r2SCAN + spin-orbit coupling run on MoK2O4 in #12, electrons finished: maximum PF/τ at 300 K = 7.0 ×10¹⁰ W/(m K² s), maximum PF/τ at 600 K = 9.7 ×10¹⁰ W/(m K² s), maximum PF/τ at 900 K = 9.9 ×10¹⁰ W/(m K² s)
HSE06 + spin-orbit coupling run on La2GeMoO8 in #82, holes finished: maximum PF/τ at 300 K = 17 ×10¹⁰ W/(m K² s), maximum PF/τ at 600 K = 19 ×10¹⁰ W/(m K² s), maximum PF/τ at 900 K = 18 ×10¹⁰ W/(m K² s)
HSE06 + spin-orbit coupling run on anti-Ruddlesden–Popper Bi2Ca4O, electrons finished: maximum power factor per unit relaxation time (PF/τ) for Seebeck magnitudes ≥ 100 μV/K at 300 K = 2.6 ×10¹⁰ W/(m K² s), maximum power factor per unit relaxation time (PF/τ) for Seebeck magnitudes ≥ 100 μV/K at 600 K = 8.1 ×10¹⁰ W/(m K² s), maximum power factor per unit relaxation time (PF/τ) for Seebeck magnitudes ≥ 100 μV/K at 900 K = 32 ×10¹⁰ W/(m K² s)
r2SCAN + spin-orbit coupling run on Ga2ZnSe2S2 in #5, electrons finished: maximum PF/τ at 300 K = 2.6 ×10¹⁰ W/(m K² s), maximum PF/τ at 600 K = 10 ×10¹⁰ W/(m K² s), maximum PF/τ at 900 K = 23 ×10¹⁰ W/(m K² s)
HSE06 + spin-orbit coupling run on SnRhCuS4 in #74, electrons finished: maximum power factor per unit relaxation time (PF/τ) for Seebeck magnitudes ≥ 100 μV/K at 300 K = 10 ×10¹⁰ W/(m K² s)
r2SCAN + spin-orbit coupling run on Mg2Si in Fm-3m, holes (remark: The undoped crystal's own electrons and holes change the coefficient by 10 μV/K or more up to 10¹⁹ per cm³ at 600 K and up to 10¹⁹ at 900 K, and the second set's often at heavier doping and lower temperature too. Those values, of which some even have their sign reversed, hang on the gap, and on giving electrons and holes the same relaxation time. r2SCAN usually makes a gap too narrow. HSE06 gives these bands a gap of 0.55 eV) finished: maximum PF/τ at 300 K = 23 ×10¹⁰ W/(m K² s), maximum PF/τ at 600 K = 58 ×10¹⁰ W/(m K² s), maximum PF/τ at 900 K = 100 ×10¹⁰ W/(m K² s)
r2SCAN + spin-orbit coupling run on anti-K2NiF4-type Sr4P2O, holes finished: maximum PF/τ at 300 K = 14 ×10¹⁰ W/(m K² s), maximum PF/τ at 600 K = 35 ×10¹⁰ W/(m K² s), maximum PF/τ at 900 K = 50 ×10¹⁰ W/(m K² s)
r2SCAN + spin-orbit coupling run on KSr4B3O9 in #40, electrons finished: maximum PF/τ at 300 K = 2.9 ×10¹⁰ W/(m K² s), maximum PF/τ at 600 K = 8.2 ×10¹⁰ W/(m K² s), maximum PF/τ at 900 K = 15 ×10¹⁰ W/(m K² s)
HSE06 + spin-orbit coupling run on Cd4TeSe3 in #215, electrons finished: maximum PF/τ at 300 K = 1.3 ×10¹⁰ W/(m K² s), maximum PF/τ at 600 K = 3.5 ×10¹⁰ W/(m K² s), maximum PF/τ at 900 K = 6.3 ×10¹⁰ W/(m K² s)
HSE06 + spin-orbit coupling run on Bi3InSn2Se8 in C2/m, electrons finished: maximum PF/τ at 300 K = 3.2 ×10¹⁰ W/(m K² s), maximum PF/τ at 600 K = 5.2 ×10¹⁰ W/(m K² s), maximum PF/τ at 900 K = 6.4 ×10¹⁰ W/(m K² s)
DFT-HSE06 run on NdLi3Sb2 in #164, holes finished: maximum power factor per unit relaxation time (PF/τ) for Seebeck magnitudes ≥ 100 μV/K at 300 K = 3.8 ×10¹⁰ W/(m K² s), maximum power factor per unit relaxation time (PF/τ) for Seebeck magnitudes ≥ 100 μV/K at 600 K = 11 ×10¹⁰ W/(m K² s), maximum power factor per unit relaxation time (PF/τ) for Seebeck magnitudes ≥ 100 μV/K at 900 K = 36 ×10¹⁰ W/(m K² s)
r2SCAN + spin-orbit coupling run on Sn2La2O7 pyrochlore, electrons finished: maximum PF/τ at 300 K = 2.5 ×10¹⁰ W/(m K² s), maximum PF/τ at 600 K = 6.8 ×10¹⁰ W/(m K² s), maximum PF/τ at 900 K = 12 ×10¹⁰ W/(m K² s)
r2SCAN + spin-orbit coupling run on WSrBa2O6 in #12, electrons finished: maximum PF/τ at 300 K = 12 ×10¹⁰ W/(m K² s), maximum PF/τ at 600 K = 33 ×10¹⁰ W/(m K² s), maximum PF/τ at 900 K = 45 ×10¹⁰ W/(m K² s)
HSE06 + spin-orbit coupling run on Mg3MoO6 in R3, electrons finished: maximum PF/τ at 300 K = 20 ×10¹⁰ W/(m K² s), maximum PF/τ at 600 K = 28 ×10¹⁰ W/(m K² s), maximum PF/τ at 900 K = 27 ×10¹⁰ W/(m K² s)
HSE06 + spin-orbit coupling run on InAg2BS4 in #82, holes finished: maximum PF/τ at 300 K = 16 ×10¹⁰ W/(m K² s), maximum PF/τ at 600 K = 43 ×10¹⁰ W/(m K² s), maximum PF/τ at 900 K = 58 ×10¹⁰ W/(m K² s)
r2SCAN + spin-orbit coupling run on BaSr2O3 in Immm, holes finished: maximum PF/τ at 300 K = 52 ×10¹⁰ W/(m K² s), maximum PF/τ at 600 K = 74 ×10¹⁰ W/(m K² s), maximum PF/τ at 900 K = 84 ×10¹⁰ W/(m K² s)
HSE06 + spin-orbit coupling run on γ-GeSe in #186, electrons finished: maximum power factor per unit relaxation time (PF/τ) for Seebeck magnitudes ≥ 100 μV/K at 600 K = 52 ×10¹⁰ W/(m K² s)
HSE06 + spin-orbit coupling run on YAsS in #62, holes finished: maximum power factor per unit relaxation time (PF/τ) for Seebeck magnitudes ≥ 100 μV/K at 300 K = 7.0 ×10¹⁰ W/(m K² s)
HSE06 + spin-orbit coupling run on Bi2MgSr2 in #36, electrons finished: maximum PF/τ at 300 K = 3.6 ×10¹⁰ W/(m K² s), maximum PF/τ at 600 K = 10 ×10¹⁰ W/(m K² s), maximum PF/τ at 900 K = 18 ×10¹⁰ W/(m K² s)
r2SCAN + spin-orbit coupling run on BaGe2F6 in #15, holes finished: maximum PF/τ at 300 K = 6.7 ×10¹⁰ W/(m K² s), maximum PF/τ at 600 K = 11 ×10¹⁰ W/(m K² s), maximum PF/τ at 900 K = 13 ×10¹⁰ W/(m K² s)
r2SCAN + spin-orbit coupling run on CaTiB2O6 in #148, electrons (remark: The electrons are so heavy that they may hop rather than move in bands, which the calculation assumes) finished: maximum PF/τ at 300 K = 17 ×10¹⁰ W/(m K² s), maximum PF/τ at 600 K = 14 ×10¹⁰ W/(m K² s), maximum PF/τ at 900 K = 12 ×10¹⁰ W/(m K² s)
HSE06 + spin-orbit coupling run on LiH2PO4 in #33, holes finished: maximum PF/τ at 300 K = 18 ×10¹⁰ W/(m K² s), maximum PF/τ at 600 K = 25 ×10¹⁰ W/(m K² s), maximum PF/τ at 900 K = 25 ×10¹⁰ W/(m K² s)
HSE06 + spin-orbit coupling run on SiSe2 in #140, electrons finished: maximum power factor per unit relaxation time (PF/τ) for Seebeck magnitudes ≥ 100 μV/K at 300 K = 3.1 ×10¹⁰ W/(m K² s), maximum power factor per unit relaxation time (PF/τ) for Seebeck magnitudes ≥ 100 μV/K at 600 K = 38 ×10¹⁰ W/(m K² s)
HSE06 + spin-orbit coupling run on Y2BaSi2O7F2 in #2, electrons finished: maximum PF/τ at 300 K = 2.9 ×10¹⁰ W/(m K² s), maximum PF/τ at 600 K = 6.6 ×10¹⁰ W/(m K² s), maximum PF/τ at 900 K = 11 ×10¹⁰ W/(m K² s)